Simulation summary

zinc silicon nitride (ZnSiN2) (R3m) (biaxially strained by -0.75% in the (0001) plane) was studied in PBE+D3(BJ), where its harmonic average of the effective mass of holes over crystal directions equals 0.610 m0, its G_VRH equals 92.54 GPa, its E_VRH equals 238.2 GPa, its C11 equals 337.5 GPa and its C12 equals 120.2 GPa.
Within r2SCAN meta-GGA, barium titanate (BaTiO3) (Cmc21) is found to have a ΔEf of -3.41 eV per atom. In the lab, BaTiO3 (P4mm) shows a formation enthalpy of -1659.8 kJ/mol (298 K).
Within r2SCAN+rVV10, Mg2Sb (P-3m1) is found to have a ΔEf of -0.28 eV per atom.
Within r2SCAN meta-GGA, ScZn2 (Imma) is found to have a net magnetic moment μ of 0.00 μB/atom.
scandium aluminate (ScAlO3) (R3c) (uniaxial strain ∥ [1-100]: -1%) was studied in DFT (PBEsol), where its calculated electronic band gap equals 4.78 eV.
Within r2SCAN+rVV10, Hf10B3Te6 (R-3m) is found to have a ρ of 10.70 g/cc, a cohesive energy of the solid of 6.04 eV per atom and a N(EF) of 0.499 per eV per atom.
Within r2SCAN+rVV10, CsHfIO6 (P312) is found to have an εs of 7.4.
N2S4O4 (P1) was studied in r2SCAN+D4, where its net magnetic moment μ equals 0.00 μB/atom.
Within WC, beta-sodium azide is found to have a lowest zone-centre optic mode frequency (negative when imaginary) of 123.3 1/cm.
Within DFT (PBE), orthorhombic CsSnBr3 (Pnma) is found to have a net magnetic moment μ of 0.00 μB/atom.
Within DFT (PBE), ordered Sr0.5Ca0.5O (R-3m) (NSP calculation) is found to have a ΔEf of -2.81 eV per atom.
YInS2 (R-3m) was studied in r2SCAN meta-GGA, where its ρ equals 4.32 g/cc, its energy relative to competing phases equals 58 meV/atom and its cohesive energy of the solid equals 4.73 eV per atom.